DFT results

We ran PBEsol+DMFT on AuPd2 [I4/mmm] and found that its Sommerfeld coefficient is 9.417 mJ/(mol K²).